Computed values

[DFT-r2SCAN] Pd3In7 [Im-3m, cubic], substitutional Na impurity at the In site (7-fold site), 1 of 28 replaced: ΔE_sub = 0.64 eV